[r²SCAN+U] LiMnFeO4 (Imma): hole mass along the b-axis = 0.82 mₑ, c-axis hole effective mass = 2.1 mₑ, hole mass along the a-axis = 5.3 mₑ